Calculated properties

Cd2ZnS2Se [P3m1, no. 156], at 6 GPa / Stillinger-Weber (force field) (remark: without LO-TO splitting) / highest zone-center phonon: 456 cm-1
SnSi3 [Pmmn, no. 59], -3% uniaxial strain along [010] / mTASK / computed band gap: 0.9 eV
BaLa2PdO5 [P4/mbm, no. 127] / r2SCAN meta-GGA / energy above hull: 0.0 meV/atom / cohesive energy: 6.03 eV/atom / density: 7.09 g/cm³
ZnAuGaSe3 [Cm, no. 8], (110) facet / r2SCAN+rVV10 (remark: perhaps lowered by a distortion) / surface energy: 0.4 J/m2
Mg8Pt2Ag [Imm2, no. 44] / r2SCAN meta-GGA / states at Fermi level with spin-orbit coupling: 0.35 per eV per atom
BaAu2ZnIn [I-4m2, no. 119] / r2SCAN meta-GGA / resistivity times mean free path along worst axis: 24.8 ×10⁻¹⁶ Ω m²
WMo [Fd-3m], W 4f7/2 core level / HSE06 hybrid DFT / binding energy from the Fermi level: 31.19 eV
ZnTl2 [I4/mcm], on the lattice of ZnIn2 / vdW-DF-cx (remark: without LO-TO splitting) / highest zone-center phonon: 158 cm-1
Ta2O3(SO3)2 [P21/c, no. 14] / r2SCAN meta-GGA / hole mass (at 5° from a): 5.5 m_e / hole mass (along b): 8.2 m_e / hole mass (at 5° from the normal to the ab plane): 18 m_e
orthorhombic Cu2GeSe3 [Imm2], +1% biaxial strain in the (010) plane, other dimensions held / PET-OMat-S (machine-learned potential) / lowest optical phonon at the zone centre (negative if imaginary): 55.17 cm⁻¹
SrCaY2Se4 [P2/m, no. 10] / r2SCAN+rVV10 / nearest neighbours (Y–Se): 2.87 Å / nearest neighbours (Ca–Se): 2.96 Å / nearest neighbours (Sr–Se): 3.01 Å
BaMgS2 [Cmcm, no. 63] / r2SCAN+rVV10 shifted to the HSE06 gap / refractive index at long wavelengths: 2.10 / electronic permittivity: 4.41 / refractive index at 589 nm: 2.17 / birefringence at long wavelengths: 0.038 / birefringence at 589 nm: 0.040 / Abbe number: 21
Rb2ZnU3S8 [R3m, no. 160] / r2SCAN+rVV10 / electrons per atom (filled shells, Rb 4p): 6.0 / band centre from the valence band top (filled shells, Rb 4p): -11.31 eV / electrons per atom (filled shells, Zn 3d): 10 / band centre from the valence band top (filled shells, Zn 3d): -7.43 eV / electrons per atom (filled shells, U 6d): 2.3 / electrons per atom (filled shells, U 5f): 2.9
CoPd3 [I4/mmm, no. 139] / r2SCAN meta-GGA / cohesive energy: 4.24 eV/atom / density: 11.06 g/cm³
Na2PbHgCl6 [R3, no. 146] / r2SCAN meta-GGA / static dielectric constant: 12
BaSrZn2O2Te2 [P3m1, no. 156] / r2SCAN meta-GGA / electron mass (in the ab plane): 0.19 m_e / electron mass (along c): 0.36 m_e